Formula	Space group	System	Method	Remark	Formation energy with Fermi level in mid gap [eV]
monoclinic trilithium borate	P21/c, monoclinic	Be-for-B substitution, in the growth that favours it most	r2SCAN with HSE06 band edges	further charges may be stable	-0.40
monoclinic ReBa2LiN4	P21/m, monoclinic	N self-interstitial, in the growth that favours it most	r2SCAN with HSE06 band edges	-	2.57